Calculated properties

We ran DFT-PBEsol on antifluorite Li₂Te and found that its unit cell volume (12 atoms) is 267.6 Å³.
We ran r2SCAN+rVV10 on Ca₄AsI₅ (C2/m, monoclinic) and found that its unit cell volume is 714.8 Å³ and its number of atoms in the cell is 20.
We ran DFT-PBEsol on MgCu₄S₅ (I4̄, tetragonal) and found that its unit cell volume is 358.6 Å³, its number of atoms in the cell is 20 and its volume per atom is 17.93 Å³.
When KLi₂NiO₂ (I4/mmm, tetragonal) is calculated with DFT-r2SCAN, the unit cell volume (12 atoms) is 152.1 Å³ and the volume per atom is 12.68 Å³.
We ran rSCAN on GaAlPAs (Pmm2) and found that its unit cell volume is 86.68 Å³, its number of formula units Z is 1 and its volume per atom is 21.67 Å³.
We ran PET-OMat-S (machine-learned potential) on Sc₂GaBAl₄N₈ (I4̄m2, tetragonal) and found that its unit cell volume is 356.3 Å³ and its number of atoms in the cell is 32.
When Y₂Ni₂Ge (Immm, orthorhombic) is calculated with DFT-r2SCAN, the unit cell volume (Z = 2) is 181.4 Å³.
When MoPt₃ (Pmmm, orthorhombic) is calculated with DFT-HSE06, the unit cell volume (Z = 1) is 59.94 Å³ and the volume per atom is 14.98 Å³.
We ran DFT-r2SCAN on SrHgSn (P6₃mc, hexagonal) and found that its unit cell volume is 175.6 Å³, its number of formula units Z is 2 and its volume per atom is 29.26 Å³.
We ran vdW-DF3-opt2 on ε-CoSi and found that its unit cell volume is 86.00 Å³ and its number of atoms in the cell is 8.
When SnSO (Pna2₁, orthorhombic) is calculated with DFT-PBE, the unit cell volume (12 atoms) is 220.7 Å³.
When MoCr₄Ga (F4̄3m, cubic) is calculated with DFT-r2SCAN, the unit cell volume (24 atoms) is 302.9 Å³ and the volume per atom is 12.62 Å³.